Computed values

r²SCAN run on NbV₂Ga₂ [C2/m] finished: energy of formation = -0.24 eV/atom
r2SCAN+rVV10 run on Ba₂HI₂F [P4̄m2], at T = 300 K finished: cubic forces at classical thermal displacements percent of harmonic = 20, four phonon percent of heat carrying phonons scattering = 19, tunnelling percent of conductivity = 4